First-principles data

r2SCAN run on BaAlGe (barium aluminum germanide) in P-6m2 finished: n(Ba 5p) per atom summed over filled states = 6.0, occupied Ba 5p band center relative to the Fermi level = -13.84 eV, n(Al 3p) per atom summed over filled states = 2.5, occupied Al 3p band center relative to the Fermi level = -3.08 eV, n(Ge 4s) per atom summed over filled states = 1.3, occupied Ge 4s band center relative to the Fermi level = -9.08 eV
r2SCAN run on LaTcNiSi2 (lanthanum technetium nickel silicide) in I-4m2 finished: n(La 5d) per atom summed over filled states = 2.2, occupied La 5d band center relative to the Fermi level = -2.85 eV, n(La 4f) per atom summed over filled states = 0.2, occupied La 4f band center relative to the Fermi level = -2.03 eV, n(Tc 4d) per atom summed over filled states = 6.4, occupied Tc 4d band center relative to the Fermi level = -2.31 eV
r2SCAN run on PuMg2H7 in P41212 finished: n(Pu 6d) per atom summed over filled states = 2.5, DOS-weighted average of E − E_VBM over occupied Pu 6d states = -4.84 eV, n(Pu 5f) per atom summed over filled states = 5.4, DOS-weighted average of E − E_VBM over occupied Pu 5f states = -1.24 eV, n(H 1s) per atom summed over filled states = 1.3, DOS-weighted average of E − E_VBM over occupied H 1s states = -4.78 eV
r2SCAN run on LaPdPt2 intermetallic in R-3m finished: n(La 5d) per atom summed over filled states = 2.0, occupied La 5d band center relative to the Fermi level = -3.28 eV, n(La 4f) per atom summed over filled states = 0.2, occupied La 4f band center relative to the Fermi level = -2.47 eV, n(Pd 4d) per atom summed over filled states = 9.3, occupied Pd 4d band center relative to the Fermi level = -2.91 eV
r2SCAN run on Pd2SnAs in P21/c finished: n(As 4s) per atom summed over filled states = 1.7, occupied As 4s band center relative to the Fermi level = -11.41 eV, n(As 4p) per atom summed over filled states = 3.4, occupied As 4p band center relative to the Fermi level = -4.05 eV
r2SCAN+rVV10 run on Ca2PdAl intermetallic in R3m finished: n(Pd 4d) per atom summed over filled states = 9.5, occupied Pd 4d band center relative to the Fermi level = -3.57 eV, n(Al 3p) per atom summed over filled states = 2.7, occupied Al 3p band center relative to the Fermi level = -2.17 eV
r2SCAN run on BaIrP (barium iridium phosphide) in P213 finished: n(Ba 5p) per atom summed over filled states = 6.0, occupied Ba 5p band center relative to the Fermi level = -13.33 eV, n(Ir 5d) per atom summed over filled states = 8.3, occupied Ir 5d band center relative to the Fermi level = -2.56 eV, n(P 3p) per atom summed over filled states = 3.9, occupied P 3p band center relative to the Fermi level = -3.92 eV
r2SCAN run on MoPt2Cu intermetallic in Pmmm finished: n(Mo 4d) per atom summed over filled states = 5.2, occupied Mo 4d band center relative to the Fermi level = -3.14 eV, n(Pt 5d) per atom summed over filled states = 8.9, occupied Pt 5d band center relative to the Fermi level = -4.19 eV, n(Cu 3d) per atom summed over filled states = 9.7, occupied Cu 3d band center relative to the Fermi level = -2.83 eV
r2SCAN+rVV10 run on Na4SeS in I41/amd finished: n(Se 4p) per atom summed over filled states = 5.4, DOS-weighted average of E − E_VBM over occupied Se 4p states = -0.58 eV, n(S 3p) per atom summed over filled states = 5.4, DOS-weighted average of E − E_VBM over occupied S 3p states = -0.73 eV
r2SCAN run on YCdInS4 (yttrium cadmium indium sulfide) in Imma finished: n(Y 4d) per atom summed over filled states = 1.7, n(Cd 4d) per atom summed over filled states = 10, DOS-weighted average of E − E_VBM over occupied Cd 4d states = -7.51 eV, n(In 5s) per atom summed over filled states = 0.9, DOS-weighted average of E − E_VBM over occupied In 5s states = -5.72 eV, n(In 5p) per atom summed over filled states = 1.5
r2SCAN run on CaGa2Al intermetallic in Pnma finished: n(Ga 4s) per atom summed over filled states = 1.1, occupied Ga 4s band center relative to the Fermi level = -6.51 eV, n(Ga 4p) per atom summed over filled states = 2.6, occupied Ga 4p band center relative to the Fermi level = -2.69 eV, n(Al 3p) per atom summed over filled states = 2.2, occupied Al 3p band center relative to the Fermi level = -3.42 eV
r2SCAN+rVV10 run on C19H16O in Cc finished: n(C 2p) per atom summed over filled states = 2.8, DOS-weighted average of E − E_VBM over occupied C 2p states = -4.53 eV, n(H 1s) per atom summed over filled states = 0.7, DOS-weighted average of E − E_VBM over occupied H 1s states = -5.44 eV, n(O 2p) per atom summed over filled states = 4.6, DOS-weighted average of E − E_VBM over occupied O 2p states = -3.10 eV
r2SCAN run on YRhIrIn in F-43m finished: n(In 5s) per atom summed over filled states = 1.1, occupied In 5s band center relative to the Fermi level = -6.59 eV, n(In 5p) per atom summed over filled states = 2.1, occupied In 5p band center relative to the Fermi level = -3.50 eV
r2SCAN+U run on Mn2CrO4 (manganese chromium oxide) in P-1 finished: n(Mn 3d) per atom summed over filled states = 5.0, DOS-weighted average of E − E_VBM over occupied Mn 3d states = -3.39 eV, n(Cr 3d) per atom summed over filled states = 4.1, DOS-weighted average of E − E_VBM over occupied Cr 3d states = -2.72 eV, n(O 2p) per atom summed over filled states = 5.1, DOS-weighted average of E − E_VBM over occupied O 2p states = -4.22 eV
r2SCAN run on Ti6O in P-31c finished: n(Ti 3d) per atom summed over filled states = 2.9, occupied Ti 3d band center relative to the Fermi level = -1.39 eV, n(O 2p) per atom summed over filled states = 4.9, occupied O 2p band center relative to the Fermi level = -7.52 eV
r2SCAN run on MgTaF6 (magnesium tantalum fluoride) in P-1 finished: n(Ta 5d) per atom summed over filled states = 2.4, DOS-weighted average of E − E_VBM over occupied Ta 5d states = -6.14 eV, n(F 2p) per atom summed over filled states = 5.6, DOS-weighted average of E − E_VBM over occupied F 2p states = -7.51 eV